formula	space group	method	remark	result
BaLaFeRuO<sub>6</sub>	No. 113	DFT-HSE06	another spin order may be lower	net moment 7.00 μB/formula unit
Ta<sub>2</sub>WB<sub>2</sub>	No. 127	DFT-PBE	-	magnetic moment per formula unit 0.00 μB
Li<sub>5</sub>OBr<sub>3</sub>	No. 71	DFT-r2SCAN	-	magnetic moment 0.00 μB per formula unit
NH<sub>4</sub>Mg<sub>3</sub>AlSi<sub>3</sub>O<sub>10</sub>(OH)<sub>2</sub>	No. 4	DFT-r2SCAN	-	magnetic moment 0.00 μB per formula unit
Fe<sub>3</sub>Co<sub>4</sub>	No. 69	DFT-r2SCAN	another spin order may be lower	total magnetic moment per formula unit 15.40 μB
Co<sub>3</sub>Fe<sub>3</sub>O<sub>8</sub>	No. 166	DFT-r2SCAN	-	net magnetic moment per f.u. 8.98 Bohr magnetons
NaMoTl<sub>2</sub>F<sub>6</sub>	No. 225	DFT (LDA)	-	total spin moment 3.0 μB per formula unit
europium diiodide (EuI<sub>2</sub>)	No. 62	DFT-r2SCAN	-	magnetic moment 7.00 μB per formula unit